Au3Sb2Te2 (P-1) by r2SCAN+rVV10 -> calculated band gap with spin-orbit coupling 0.00 eV
rhombohedral ScMg2Au2Zn2 (#166) by r2SCAN meta-GGA -> calculated band gap with spin-orbit coupling 0.00 eV
tetragonal Ca2SnBi (#123) by r2SCAN+rVV10 -> calculated band gap with spin-orbit coupling 0.00 eV
SrZr0.625Hf0.375O3 (#140), disordered solid solution by HSE06 hybrid DFT (remark: The cell didn't keep the structure that is given, since the atoms of one kind of site moved 0.36 Å together, so its values are those of a distorted form) -> calculated band gap with spin-orbit coupling 5.33 eV, calculated least direct gap 5.63 eV
Cu2Zn0.333Mg0.667SiSe4 (#31), disordered solid solution by HSE06 hybrid DFT -> calculated band gap with spin-orbit coupling 1.90 eV, calculated gap bowing 0.19 eV
LaIrPdP2 (P4/nmm) by HSE06 hybrid DFT -> calculated band gap with spin-orbit coupling 0.00 eV
orthorhombic Ca3Sn5 (#63) by r2SCAN meta-GGA -> calculated band gap with spin-orbit coupling 0.00 eV
orthorhombic MgAu4In (#65) by r2SCAN meta-GGA -> calculated band gap with spin-orbit coupling 0.00 eV
tetragonal PuCuAsO (#129) by r2SCAN meta-GGA -> calculated band gap with spin-orbit coupling 0.00 eV
Pd14GaTe (Amm2) by r2SCAN meta-GGA -> calculated band gap with spin-orbit coupling 0.00 eV
tetragonal BaAg3Au (#107) by r2SCAN meta-GGA -> calculated band gap with spin-orbit coupling 0.00 eV
Ag0.5Cu0.5AlTe2 (#122), disordered solid solution by HSE06 hybrid DFT -> calculated band gap with spin-orbit coupling 2.00 eV, calculated gap bowing 0.18 eV
monoclinic Y6PdTe5 (#12) by HSE06 hybrid DFT -> calculated band gap with spin-orbit coupling 0.00 eV
GaSe0.25S0.75 (P63/mmc), random alloy by HSE06 hybrid DFT -> calculated band gap with spin-orbit coupling 2.23 eV, calculated least direct gap 2.54 eV, calculated gap bowing -0.02 eV
monoclinic Ag2Ir3O8 (#12) by r2SCAN meta-GGA -> calculated band gap with spin-orbit coupling 0.00 eV
tetragonal La8RuIr5 (#82) by r2SCAN meta-GGA -> calculated band gap with spin-orbit coupling 0.00 eV
orthorhombic Ba2ZnBiAs (#36) by r2SCAN+rVV10 -> calculated band gap with spin-orbit coupling 0.00 eV
cubic Ca6TaO8 (#225) by r2SCAN meta-GGA -> calculated band gap with spin-orbit coupling 0.00 eV
orthorhombic La5SbSe4 (#71) by r2SCAN+rVV10 -> calculated band gap with spin-orbit coupling 0.00 eV
HfAg3Zn12 (P4/mmm) by r2SCAN meta-GGA -> calculated band gap with spin-orbit coupling 0.00 eV
tetragonal RbMgInBi2 (#119) by HSE06 hybrid DFT -> calculated band gap with spin-orbit coupling 0.06 eV
tetragonal Zr10MnBi5 (#97) by r2SCAN meta-GGA -> calculated band gap with spin-orbit coupling 0.00 eV
monoclinic ScRe2O6 (#14) by HSE06 hybrid DFT -> calculated band gap with spin-orbit coupling 0.00 eV
HfZr2Sn (P4/mmm) by r2SCAN meta-GGA -> calculated band gap with spin-orbit coupling 0.00 eV